Computed values

Task: estimate the r2SCAN+rVV10 result for monoclinic calcium bismuth oxide Ca₂Bi₁₀O₁₇ in Cm.
Answer: energy above hull 92 meV/atom, cohesive energy 4.23 eV/atom, density 8.13 g/cm³ and formation energy with spin-orbit coupling -1.394 eV/atom

Q: What does r2SCAN+rVV10 give for rhombohedral rubidium copper chloride RbCuCl₂ in R-3m?
A: The mean Bader basin volume (Rb) is 28.7 Å³, the mean Bader basin volume (Cu) is 25.0 Å³ and the mean Bader basin volume (Cl) is 36.3 Å³.

Task: estimate the DFT-HSE06 result for the lithium interstitial (Liᵢ) in trigonal SiC (silicon carbide) in P3m1.
Answer: transition level above valence band (+1/0) 2.58 eV and transition level below conduction band (+1/0) 0.05 eV

Q: What does DFT-HSE06 give for triclinic RbHSO₃ in P-1?
A: The energy of formation is -1.49 eV/atom.

Task: estimate the r2SCAN with HSE06 band edges result for a bromine-on-sulfur substitution (BrS) in tetragonal SrS₃ (strontium trisulfide) in P-42₁m (site multiplicity 4, Wyckoff letter e, coordinates 0.18 0.68 0.47).
Answer: transition level above valence band (+1/0) 0.77 eV, transition level below conduction band (+1/0) 1.82 eV, transition level above valence band (0/-1) 1.40 eV and transition level below conduction band (0/-1) 1.18 eV

Q: What does DFT-r2SCAN give for orthorhombic Yb-Pd-Al compound YbPdAl₂ in Cmcm?
A: The elastic constant (C44) is 34.0 GPa, the elastic constant (C55) is 73.9 GPa and the elastic constant (C66) is 33.5 GPa.

Task: estimate the DFT-r2SCAN result for monoclinic Ni-Zn-Sn compound Ni₄ZnSn in C2/m.
Answer: interband ε2 (3 eV) 8.8 and interband ε2 (5 eV) 9.8

Q: What does DFT-HSE06 give for rhombohedral strontium zirconium antimonide SrZrSb₂ in R3m?
A: The calculated band gap is 0.00 eV.